TaW₅N₆ (P-6m2, hexagonal) was studied in PET-OMat-S (machine-learned potential), where its cell volume equals 125.6 Å³, its number of atoms in the cell equals 12 and its volume per atom equals 10.47 Å³. RuPtP (F-43m) was studied in DFT-PBEsol, where its unit cell volume equals 171.5 Å³ and its number of formula units Z equals 4. MnO₂ (Pbcn, orthorhombic) was studied in DFT (r2SCAN), where its unit cell volume equals 108.5 Å³ and its number of formula units Z equals 4. Within PBE+D3, Ag₂MoO₄ (Fd-3m, cubic) (remark: D3 may have made this false) is found to have a cell volume V (Z = 8) of 808.6 Å³.